Calculated properties

## Cd2STe (P-4m2)
PET-MAD-S 1.6 (machine-learned potential) results
unit-cell volume: 120.1 Å³
number of formula units Z: 1

## fluorite-type praseodymium dihydride
AM05 results
volume of the conventional unit cell: 166.8 Å³
number of atoms in the cell: 12